Simulation summary

## YKFr2F6 (space group Fm-3m, No. 225)
r2SCAN shifted to the HSE06 gap results
direct optical absorption onset E_onset at 10 μm⁻¹: 9.27 eV
absorption coefficient at 589 nm from direct transitions: 0.00 per μm
photovoltaic efficiency limit of a 0.5 μm film from direct optical transitions: 0.0 %